First-principles data

Crystal  Symmetry  Theory  Result
KRa2IO6  Fm-3m  r2SCAN meta-GGA  cell volume 668.8 Å³; number of formula units Z 4; volume per atom 16.72 Å³
TlPb2BrF4  P4/mmm  r2SCAN meta-GGA  volume of the unit cell (8 atoms) 172.3 Å³
CuGeAs2  I-42d  HSE06 hybrid DFT  volume of the unit cell (16 atoms) 343.3 Å³
Zn2STe  R3m  r²SCAN+rVV10  unit-cell volume (hexagonal axes, 24 atoms) 566.2 Å³; volume per atom 23.59 Å³
NaYHf8C2N8  P2/m  DFT (PBEsol)  unit-cell volume 240.2 Å³; number of atoms in the cell 20
Cu2O  Pbcm  r²SCAN+U+rVV10  unit cell volume (Z = 8) 302.4 Å³
VB  Pnma  DFT (PBEsol)  volume of the unit cell 71.03 Å³; number of atoms in the cell 8
Rb4CdP2  R-3m  PET-MAD-S 1.6 (machine-learned potential)  cell volume (hexagonal axes, Z = 3) 850.1 Å³; volume per atom 40.48 Å³
K2PtU3O12  R-3m  r2SCAN meta-GGA  conventional cell volume (hexagonal axes) 965.0 Å³; number of atoms in the cell 54; volume per atom 17.87 Å³
Ge2Sb3O10  C2/m  r2SCAN meta-GGA  conventional cell volume 358.7 Å³; number of formula units Z 2
Sc4RhPt2Pd  R-3m  r2SCAN meta-GGA  unit-cell volume (hexagonal axes, 24 atoms) 420.4 Å³
Ni6CoO7  R3m  r²SCAN+U  unit cell volume (hexagonal axes, Z = 3) 398.6 Å³
MnHf2TaN5  Cm  r2SCAN meta-GGA  cell volume V (Z = 2) 227.0 Å³
ScNi2Ge2  I4/mmm  r2SCAN meta-GGA  unit cell volume 148.8 Å³; number of formula units Z 2
Ra2YTaO6  Fm-3m  r2SCAN meta-GGA  volume of the unit cell (Z = 4) 622.4 Å³; volume per atom 15.56 Å³
Bi2Mn13Ga4Si2O28  C2/m  r²SCAN+U  cell volume V (Z = 2) 1183 Å³
NiCo2Ge2  P3m1  DFT (PBEsol)  conventional cell volume (Z = 1) 62.34 Å³
LiTl(NO3)2  C2/c  r2SCAN meta-GGA  unit cell volume 524.4 Å³; number of formula units Z 4
TaCo3Ga2  P-3m1  r²SCAN+rVV10  unit cell volume (Z = 1) 74.40 Å³; volume per atom 12.40 Å³
FeNi2  C2/m  r2SCAN meta-GGA  unit cell volume (Z = 4) 132.0 Å³
MgAg2SiSe4  I-42m  DFT (PBEsol)  volume of the unit cell (Z = 2) 352.4 Å³
Cs5As6I  P-6m2  r²SCAN+rVV10  volume of the unit cell (12 atoms) 472.4 Å³; volume per atom 39.37 Å³
AuCu3Sb4  P2/m  PET-OMAD-S (machine-learned potential)  unit cell volume 159.4 Å³; number of formula units Z 1
Hf6PtC4  C2/m  HSE06 hybrid DFT  unit-cell volume (44 atoms) 677.2 Å³; volume per atom 15.39 Å³
InGaAsSb  Pmm2  DFT (PBEsol)  volume of the unit cell 113.3 Å³; number of formula units Z 1
Sr2Pd4AlGe3  P-4m2  r2SCAN meta-GGA  unit cell volume 197.1 Å³; number of formula units Z 1
CuPt-ordered InAlP2  R3m  revTPSS  volume of the conventional unit cell (hexagonal axes, 12 atoms) 276.8 Å³
TlPS3  Immm  r²SCAN+SOC  conventional cell volume 509.2 Å³; number of atoms in the cell 20; volume per atom 25.46 Å³
HfTa2Nb3C6  Cm  PET-MAD-S 1.6 (machine-learned potential)  volume of the conventional unit cell (24 atoms) 273.1 Å³
ZrIrCoAl  F-43m  r2SCAN meta-GGA  unit cell volume (16 atoms) 241.6 Å³
SO3  R-3c  DFT (PBEsol)  unit cell volume (hexagonal axes) 186.4 Å³; number of formula units Z 6; volume per atom 7.767 Å³
Cs2RbZrOF5  I4mm  r2SCAN meta-GGA  unit cell volume 427.6 Å³; number of formula units Z 2